Computed values

rVV10 run on BiSeBr (P3m1), sheet, 1 layer finished: cleavage energy = 0.32 J m-2
DFT (r2SCAN) run on intermetallic Y3Zn2Ga (P4/mmm) finished: Y 4d electron count per atom (filled states) = 2.4, occupied Y 4d band centre relative to EF = -1.80 eV, Zn 3d electron count per atom (filled states) = 9.9, occupied Zn 3d band centre relative to EF = -7.18 eV, Ga 4s electron count per atom (filled states) = 1.2, occupied Ga 4s band centre relative to EF = -6.32 eV
DFT (r2SCAN) run on LiY(CO3)2 (C2/c) finished: electron density-of-states effective mass = 3.3 m₀, effective density of states at the conduction band edge at 300 K = 1.5e+20 cm⁻³, spacing of the two lowest CBs = 0.20 eV, effective mass of a hole (m*h) = 2.8 m₀, valence band DOS mass = 3.1 m₀, hole effective density of states (Nv) at 300 K = 1.4e+20 cm⁻³
DFT (r2SCAN) run on Ge2As2O7 (P-1) finished: As 4p electron count per atom (filled states) = 1.6, arsenic 4p band centre (filled states only, valence band top at zero) = -3.63 eV, O 2p electron count per atom (filled states) = 5.0, oxygen 2p band centre (filled states only, valence band top at zero) = -2.98 eV
RPBE run on Sc2Mg3Sn3 (P63/mcm), (10-12) surface, slab: large finished: E_ads(H) from RPBE = -0.15 eV
r2SCAN+rVV10 and HSE06 run on Cr(N2H5)2(SO4)2 (P-1) finished: highest longitudinal-optic (LO) polar mode frequency = 3437 cm⁻¹
DFT (r2SCAN) run on intermetallic Ag3GaAl (Cmcm) finished: (ρλ)_max (worst transport axis) = 18.2 ×10⁻¹⁶ Ω m²
DFT-PBEsol run on indium antimonide InSb, +2.4% uniaxial strain along [110] finished: lowest q = 0 optical phonon frequency ν_opt (minus sign if imaginary) = 170.9 cm⁻¹
DFT-PBEsol run on SnCu3O4 (Pmm2) finished: ρ_calc = 6.219 g/cm^3, average nearest-neighbor distance = 1.952 Å
DFT (r2SCAN) run on ytterbium silver silicide YbAg2Si2 (I4/mmm) finished: ħω_ph at 50% of cumulative ρ(77 K) = 10 meV
DFT (r2SCAN) run on gallium titanium oxide Ga2Ti7O6 (C2/m) finished: Drude plasma frequency = 1.9 eV, root-mean-square Fermi velocity = 0.23 ×10⁶ m/s, Fermi-level density of states g(EF) summed over spin = 0.32 per eV per atom, electron-phonon interaction constant λel-ph = 0.38, λtr = 0.40, median phonon energy weighted by α_tr²F(ω)/ω = 28 meV
DFT (r2SCAN) run on full-Heusler Ru2VSi finished: site-resolved spin magnetic moment of V = 0.94 μ_B
r2SCAN+rVV10 run on ordered Hg0.5Cd0.5S (R3m), (01-18) surface plane, top layer HgS (out of HgCdS2), then HgCdS2, from the bulk band edges finished: surface ionisation energy = 6.09 eV
hybrid DFT (HSE06) run on Ta3AsTe3 (P63/m) finished: computed band gap with SOC = 0.00 eV
DFT (r2SCAN) run on intermetallic Zr4IrAu (P4/mmm) finished: interband contribution to ε2 at 3 eV = 13, interband contribution to ε2 at 5 eV = 10
DFT (r2SCAN) run on Ba2SrIn (P4mm) finished: net spin moment = 0.00 μ_B/atom